DFT results

compound	space group	functional	result
K3Ce3GeS8	R-3m	r2SCAN+rVV10	energy above the convex hull 115 meV atom⁻¹; atomization energy per atom 4.68 eV/atom; total density of states (TDOS) at EF 0.92 per eV per atom; unrenormalized Sommerfeld coefficient γ0 32.5 mJ/(mol K²); ρ_calc 3.44 g cm⁻³
orthorhombic Rb2RhI2Br4	Fmmm	r2SCAN+rVV10	energy above the convex hull 57 meV atom⁻¹; atomization energy per atom 2.88 eV/atom; total density of states (TDOS) at EF 0.40 per eV per atom; unrenormalized Sommerfeld coefficient γ0 8.46 mJ/(mol K²); ρ_calc 4.80 g cm⁻³; DFT+SOC formation energy -1.068 eV/atom
orthorhombic ZnAl5	Amm2	r²SCAN	energy above the convex hull 60 meV atom⁻¹; atomization energy per atom 3.18 eV/atom; total density of states (TDOS) at EF 0.37 per eV per atom; unrenormalized Sommerfeld coefficient γ0 5.28 mJ/(mol K²); ρ_calc 3.50 g cm⁻³
YCoIr2Ga4	R-3m	r²SCAN	energy above the convex hull 101 meV atom⁻¹; atomization energy per atom 4.86 eV/atom; total density of states (TDOS) at EF 0.41 per eV per atom; unrenormalized Sommerfeld coefficient γ0 7.68 mJ/(mol K²); ρ_calc 10.53 g cm⁻³; DFT+SOC formation energy -0.543 eV/atom